First-principles data

[DFT-r2SCAN] Ba5Hg2C (I4/mmm, tetragonal): ρ = 5.84 g/cm3, E_hull (compound itself excluded from the hull) = 277 meV per atom, cohesive energy = 2.42 eV atom⁻¹, density of states at the Fermi level = 0.87 per eV per atom
[DFT (LDA)] Cd2ZrN2 (P-3m1): ΔEf = -0.95 eV atom⁻¹
[DFT-r2SCAN] Ag2HfSn (P4/mmm, tetragonal): lightness in the CIE L*a*b* color space = 75, CIELAB a* (+ red, − green) = -3, color parameter b* = 2, chroma C* = 4
[DFT (LDA)] O (Cmcm, orthorhombic): frequency of the lowest Γ-point optical mode (negative values denote imaginary frequencies) = 117.3 cm^-1
[DFT (LDA)] Zr4SiC2Sb (P-6m2, hexagonal): electronic DOS in a window of about ±0.2 eV centered on the Fermi energy = 0.445 states/eV per atom
[optB86b-vdW] CuTeCl (Ibca, orthorhombic): ρ = 5.02 g/cm3, E_hull (compound itself excluded from the hull) = 29 meV per atom
[DFT-r2SCAN] Ag3SBr (Cmcm, orthorhombic): energy above the ground-state hull = 33 meV per atom, cohesive energy = 2.80 eV atom⁻¹, ρ = 6.42 g/cm3
[DFT-r2SCAN] CuGaCl4 (Pna21): electron effective mass along c = 0.51 m₀, effective mass of electrons along the crystallographic b axis = 0.56 m₀, electron effective mass along [100] = 0.58 m₀